Simulation summary

tetragonal Cu5Ir (space group P4/mmm, #123) by DFT-LDA → unit cell volume 68.83 Å³, number of atoms in the cell 6